Computed values

## TiTaRuCo intermetallic (space group P4mm)
PBE results
remark: another spin order may be lower
magnetic moment per formula unit: 1.57 μB

## Ca2Be2ZrN4 (space group R-3m)
r²SCAN results
total magnetic moment: 0.00 μB per formula unit

## WMoC<sub>2</sub> (tungsten molybdenum carbide) (space group P-6m2)
r²SCAN results
total spin moment: 0.00 μB per formula unit

## MnHf2N4 (space group Pnnm)
r²SCAN results
remark: the magnetic order is undecided
net moment: 3.00 μB/formula unit

## Sr<sub>4</sub>Sn<sub>3</sub>VO<sub>12</sub> (strontium tin vanadium oxide) (space group P2<sub>1</sub>/c)
r2SCAN+U results
remark: the magnetic order is undecided
net moment m per formula unit: 1.0 Bohr magnetons

## K<sub>3</sub>FeO<sub>4</sub> (potassium iron oxide) (space group I4/mmm)
PBEsol results
remark: another spin order may be lower
net magnetic moment: 5.00 μB/formula unit

## HgPd<sub>2</sub>Te<sub>3</sub> (mercury palladium telluride) (space group P-3m1)
PBEsol results
net moment m per formula unit: 0.00 Bohr magnetons

## Na2MoCl4F2 (space group C2/m)
TM results
remark: another spin order may be lower
magnetic moment: 2.00 μB/formula unit

## BaSrPtBi intermetallic (space group F-43m)
r²SCAN results
remark: the magnetic order is undecided
net magnetic moment: 0.25 μB per formula unit

## Nb<sub>2</sub>Se<sub>3</sub>S (space group P-6m2)
r2SCAN+rVV10 results
magnetic moment per formula unit: 1.72 μB

## Th<sub>2</sub>TeS (space group P6<sub>3</sub>/mmc)
r2SCAN+rVV10 results
total spin moment: 0.00 μB per formula unit

## Be2C (space group P63/mmc)
r2SCANh results
total magnetization: 0.00 μB per formula unit

## TiFe5Si2 (space group I41/amd)
PBE results
total spin moment per formula unit: 4.02 μB

## RbPb<sub>2</sub>AuO<sub>4</sub> (rubidium lead gold oxide) (space group P4mm)
HSE06 results
magnetic moment: 0.00 μB per formula unit

## TiGaPo (space group P4/nmm)
r2SCAN+rVV10 results
remark: the magnetic order is undecided
net magnetic moment: 0.00 μB/formula unit

## YBi2O4I (space group P4/mmm)
r2SCAN+rVV10 results
net magnetic moment: 0.00 μB/formula unit

## SrSc<sub>2</sub>O<sub>4</sub> (strontium scandium oxide) (space group Pnma)
r²SCAN results
magnetic moment: 0.00 μB per formula unit

## Ti<sub>2</sub>AgSi (titanium silver silicide) (space group P4/mmm)
r²SCAN results
magnetic moment: 0.00 μB per formula unit

## BiIrO<sub>3</sub> (bismuth iridium oxide) (space group C2/c)
r2SCAN+rVV10 results
remark: the magnetic order is undecided
magnetic moment: 0.04 μB per formula unit

## LiCaNb2O6 (space group R3)
PBEsol results
magnetic moment per formula unit: 0.00 μB

## ZrNbCu intermetallic (space group P4/nmm)
r²SCAN results
magnetic moment: 0.00 μB/formula unit

## Pd12Cu6Sn (space group R-3)
r²SCAN results
net moment per formula unit: 0.00 μB

## GdAs (space group Fm-3m)
B3LYP results
remark: in its own antiferromagnetic order
net moment: 0.00 μB/formula unit

## CaLa<sub>2</sub>Se<sub>4</sub> (calcium lanthanum selenide) (space group I-42d)
r2SCAN+rVV10 results
magnetic moment per formula unit: 0.00 μB

## CaCoBN (space group P4/nmm)
r²SCAN results
net moment per formula unit: 0.00 μB

## SrAl<sub>3</sub>Ge<sub>2</sub> (strontium aluminum germanide) (space group P-3m1)
r²SCAN results
total magnetic moment: 0.00 μB per formula unit

## LiScNi2O4 (space group P4/nmm)
PBE+U results
total magnetic moment: 0.00 μB/formula unit

## Co4AlFe3 (space group Im-3m)
LDA results
net moment per formula unit: 13.08 μB

## Al<sub>4</sub>Ge<sub>3</sub>O<sub>12</sub> (space group C2/m)
HSE06 results
total spin moment per formula unit: 0.00 μB

## CoNi2In3 (space group P-3m1)
AM05 results
net magnetic moment: 0.38 μB per formula unit

## K3Sr2NpS6 (space group C2/m)
r2SCAN+rVV10 results
total magnetization: 0.00 μB per formula unit

## tapiolite FeTa<sub>2</sub>O<sub>6</sub>
PBE+U results
remark: other calculations of this phase find no net moment
total spin moment: 4.00 μB per formula unit